First-principles data

## Cs2KMn(CN)6 (P21/c)
r²SCAN results
nearest-neighbour bond length d(C–N): 1.16 Å
nearest-neighbour bond length d(Mn–C): 1.96 Å
nearest-neighbour bond length d(K–N): 2.81 Å
nearest-neighbour bond length d(Cs–N): 3.23 Å

## La4SiTeS2 (P2/m, No. 10)
r²SCAN+rVV10 results
nearest-neighbour bond length d(La–S): 2.94 Å
nearest-neighbour bond length d(La–Si): 3.03 Å
nearest-neighbour bond length d(La–Te): 3.17 Å

## HfZr3O8 (I-42m, No. 121)
r²SCAN results
nearest-neighbour bond length d(Hf–O): 2.06 Å
nearest-neighbour bond length d(Zr–O): 2.07 Å

## BaMnGe (P4/nmm, No. 129)
r²SCAN results
nearest-neighbour bond length d(Mn–Ge): 2.68 Å
nearest-neighbour bond length d(Ba–Ge): 3.38 Å

## Rb5CuSb2 (R-3m, No. 166)
r²SCAN+rVV10 results
nearest-neighbour bond length d(Cu–Sb): 2.48 Å
nearest-neighbour bond length d(Rb–Cu): 3.62 Å
nearest-neighbour bond length d(Rb–Sb): 3.65 Å
nearest-neighbour Rb–Rb distance: 3.81 Å

## CdGaAlTe4 (I-4, No. 82)
r²SCAN+rVV10 results
nearest-neighbour bond length d(Al–Te): 2.63 Å
nearest-neighbour bond length d(Ga–Te): 2.63 Å
nearest-neighbour bond length d(Cd–Te): 2.83 Å

## Ca6AgGa2 (P4_2/mnm, No. 136)
r²SCAN results
nearest-neighbour bond length d(Ca–Ag): 3.04 Å
nearest-neighbour bond length d(Ca–Ga): 3.22 Å

## K2SrCu2Cl6 (C2/m, No. 12)
r²SCAN+rVV10 results
nearest-neighbour bond length d(Cu–Cl): 2.21 Å
nearest-neighbour bond length d(Sr–Cl): 2.85 Å
nearest-neighbour bond length d(K–Cl): 3.10 Å

## CrRh6Ir (P4/mmm, No. 123)
r²SCAN results
nearest-neighbour bond length d(Cr–Rh): 2.68 Å
nearest-neighbour bond length d(Rh–Ir): 2.68 Å
nearest-neighbour Rh–Rh distance: 2.68 Å

## Pd(O2)F2 (P-1, No. 2)
r²SCAN+rVV10 results
nearest-neighbour O–O distance: 1.28 Å
nearest-neighbour bond length d(Pd–O): 1.97 Å
nearest-neighbour bond length d(Pd–F): 2.00 Å

## Fe2AuAl (P4mm, No. 99)
r²SCAN results
nearest-neighbour Fe–Fe distance: 2.47 Å
nearest-neighbour bond length d(Fe–Al): 2.57 Å
nearest-neighbour bond length d(Au–Al): 2.70 Å

## Cu2CdGeTeSe3 (Cm)
r²SCAN+rVV10 results
nearest-neighbour bond length d(Cu–Se): 2.40 Å
nearest-neighbour bond length d(Ge–Se): 2.40 Å
nearest-neighbour bond length d(Cu–Te): 2.54 Å
nearest-neighbour bond length d(Cd–Se): 2.65 Å